Calculated properties

Calculations on HoCrB4 (space group Pbam) with DFT (PBE) yield a unit cell volume (Z = 4) of 232.3 Å³.
Calculations on SrLiBi (space group I41md) with r2SCAN+D3(BJ) yield a unit cell volume of 357.0 Å³ and a number of atoms in the cell of 12.
Calculations on tetragonal tungstic oxide (space group P4/nmm) with HSE06 hybrid DFT yield a cell volume V (8 atoms) of 111.0 Å³.
With vdW-DF2, we obtain for dicopper oxide (Cu2O) (space group Pn-3m) a volume of the unit cell (Z = 2) of 86.82 Å³ and a volume per atom of 14.47 Å³.
Calculations on Bi2Ge3O9 (space group P63/m) with r2SCAN meta-GGA yield a unit cell volume (28 atoms) of 420.6 Å³.
Calculations on wurtzite indium(III) phosphide (space group P63mc) with Vashishta (force field) yield a conventional cell volume of 103.4 Å³ and a number of atoms in the cell of 4.
Calculations on Ti3TlN (space group Pm-3m) with SevenNet-l3i5 (machine-learned potential) yield a unit-cell volume of 74.79 Å³ and a number of atoms in the cell of 5.
With r2SCAN+rVV10, we obtain for Li2NdCuOSeS (space group Pmmn) a volume of the unit cell (14 atoms) of 227.6 Å³ and a volume per atom of 16.26 Å³.
Calculations on Zn3CdS2Se2 (space group R-3m) with DFT (PBEsol) yield a cell volume V (hexagonal axes) of 432.8 Å³, a number of atoms in the cell of 24 and a volume per atom of 18.03 Å³.
Calculations on RbI3 (space group Pa-3) with r2SCAN+rVV10 yield a volume of the conventional unit cell (16 atoms) of 725.0 Å³ and a volume per atom of 45.31 Å³.
Calculations on MgCdInBi (space group Pmmm) with DFT-LDA yield a volume of the unit cell of 96.21 Å³, a number of atoms in the cell of 4 and a volume per atom of 24.05 Å³.
With DFT (PBEsol), we obtain for Yb3Ag2HgGe3 (space group Ima2) a cell volume V of 734.9 Å³ and a number of atoms in the cell of 36.
With r2SCAN meta-GGA, we obtain for Au2Ga3 (space group P63/mmc) a cell volume (10 atoms) of 187.8 Å³.
With r2SCAN meta-GGA, we obtain for FeV2O6 (space group P42/mnm) a unit cell volume of 177.1 Å³ and a number of formula units Z of 2.
Calculations on GaNbCGe (space group R3m) with DFT (PBEsol) yield a unit cell volume (hexagonal axes, Z = 3) of 193.3 Å³ and a volume per atom of 16.11 Å³.
With r2SCAN meta-GGA, we obtain for MgTaRu2 (space group Fm-3m) a conventional cell volume of 240.6 Å³ and a number of atoms in the cell of 16.
Calculations on Rh3Sn (space group Fmmm) with MACE-MPA-0 (machine-learned potential) yield a cell volume of 246.0 Å³ and a number of formula units Z of 4.
Calculations on MgZn6S7 (space group R3m) with DFT (PBEsol) yield a cell volume V (hexagonal axes, 42 atoms) of 825.7 Å³.
Calculations on Sr2Mg6Zn3 (space group P-62m) with MACE-MPA-0 (machine-learned potential) yield a volume of the conventional unit cell (11 atoms) of 288.3 Å³.
Calculations on HfMoGa (space group Imma) with HSE06 hybrid DFT yield a unit cell volume of 207.1 Å³ and a number of atoms in the cell of 12.
Calculations on Ge3Bi2Se3Te3 (space group C2/m) with optB88-vdW yield a unit cell volume (22 atoms) of 660.7 Å³ and a volume per atom of 30.03 Å³.
With DFT-LDA, we obtain for MnSiAl2 (space group I4/mmm) (remark: doubtful) a volume of the conventional unit cell of 101.3 Å³ and a number of formula units Z of 2.
Calculations on Sr4FeOSe4 (space group R-3m) with r2SCAN meta-GGA yield a unit cell volume (hexagonal axes) of 1589 Å³ and a number of atoms in the cell of 60.
Calculations on PbHg4Se2Te3 (space group I-4m2) with MS0 yield a conventional cell volume of 687.9 Å³, a number of formula units Z of 2 and a volume per atom of 34.40 Å³.
With r2SCAN meta-GGA, we obtain for MoAl5 (space group P321) a cell volume V (Z = 10) of 908.6 Å³.
Calculations on FeCoNi4 (space group Pmmm) with MEAM (force field) yield a conventional cell volume of 67.10 Å³ and a number of atoms in the cell of 6.
With r2SCAN meta-GGA, we obtain for TaInO2 (space group R-3m) a volume of the conventional unit cell (hexagonal axes) of 175.9 Å³ and a number of formula units Z of 3.
With PET-OMat-S (machine-learned potential), we obtain for HfTiAgCu (space group P4mm) a unit cell volume of 68.08 Å³, a number of formula units Z of 1 and a volume per atom of 17.02 Å³.
With PET-OMAD-S (machine-learned potential), we obtain for In5As4Sb (space group R3m) a cell volume V (hexagonal axes) of 884.3 Å³ and a number of formula units Z of 3.
Calculations on ZnCdSn2P3Sb (space group P1) with HSE06 hybrid DFT yield a cell volume V (8 atoms) of 209.1 Å³ and a volume per atom of 26.14 Å³.
With vdW-DF3-opt1, we obtain for Sn2PtS6 (space group P-3m1) a cell volume of 189.1 Å³ and a number of formula units Z of 1.
Calculations on AgHg2O2(NO3) (space group Pnma) with r2SCAN+rVV10 yield a unit cell volume (Z = 4) of 504.4 Å³.